compound; symmetry; functional; unit cell volume [Å³]; number of formula units Z
Ta2NbC2Si; I4mm; DFT-r2SCAN; 169.1; 2